crystal & space group & functional & remark & result & observed \\
\hline
K$_3$AmF$_8$ & I4/mmm, #139 & DFT-r2SCAN & - & calculated band gap 0.95 eV & - \\
weberite-type Ag$_2$NiInF$_7$ & - & r2SCAN+U & - & magnetic moment per atom 0.00 μB/atom & saturation moment per atom = 0.00255 μB (spontaneous moment, extrapolated to 0 K, magnetisation) \\
Y$_4$Co$_2$Zn$_3$ & P2/m, #10 & DFT-r2SCAN & - & T$_C$ 302 K; mean-field ordering temperature 654 K; paramagnetic Curie–Weiss temperature 654 K & - \\
Y5Ge3 on InP(001) & - & DFT-r2SCAN & - & interface energy per unit area -0.99 J/m² & - \\
YRhSn$_3$ & I4mm, #107 & DFT-r2SCAN & - & n(Sn 5p) per atom summed over filled states 2.6; normalized first moment of the occupied Sn 5p projected density of states about E$_F$ -3.49 eV & - \\
CeTe2Br2 & C2/m & r2SCAN+rVV10 & - & CBM effective mass 1.40 m_e & - \\
Ba$_3$Ga$_2$GeSi & Imm2, #44 & DFT-r2SCAN & - & real part of the dielectric constant at a wavelength of 633 nm 7.9; imaginary part of the relative permittivity at 633 nm 15 & - \\
BaLa4Cu4FeO13 & P4/m & DFT-r2SCAN & without scattering by electrons or spins; metallic, and in good metals electrons carry most of the heat; the lattice part leaves out scattering by electrons, so may be too high & κ$_L$ along a at 300 K (BTE, r2SCAN) 2.05 W/(m·K); κ$_{ph}$(300 K) parallel to b from the Peierls–Boltzmann equation at the r²SCAN level 2.05 W/(m·K); lattice thermal conductivity κ$_L$ in the c direction at 300 K from the phonon BTE with the r2SCAN functional 4.07 W/(m·K); Tr(κ$_L$)/3 of the isotopically pure material at 300 K (BTE, r2SCAN functional) 2.73 W/(m·K); largest principal value of the r2SCAN BTE lattice thermal conductivity tensor at 300 K 4.07 W/(m·K) & - \\
Li$_6$Sb$_2$S$_7$ & C2/m, #12 & DFT-r2SCAN & - & interband imaginary permittivity ε″ at 3 eV 5.7; interband imaginary permittivity ε″ at 5 eV 6.1 & - \\
ScZrCoIr & F-43m, #216 & DFT-r2SCAN & - & Sc atomic magnetic moment μ(Sc) -0.13 μB; Zr atomic magnetic moment μ(Zr) -0.16 μB; Co atomic magnetic moment μ(Co) 1.55 μB; Ir atomic magnetic moment μ(Ir) 0.19 μB & - \\
Pd$_3$Cu$_3$Au$_2$ & Pmmm, #47 & DFT-r2SCAN & - & unscreened Drude ħω_p 6.20 eV; minimum Drude plasma frequency over polarization directions 6.08 eV; localised surface plasmon Q factor (−ε$_1$/ε$_2$) for 633 nm light 0.54; solar absorptance at zero transmittance 33 %; visible transmittance T$_{vis}$ at a film thickness of 10 nm 29 %; width of the energy range where the principal components of Re ε differ in sign 0.00 eV & - \\
SnIrSe3 & P21/m & r2SCAN+rVV10 & - & normalized first moment of the occupied Se 4p projected density of states about E$_F$ -3.60 eV & - \\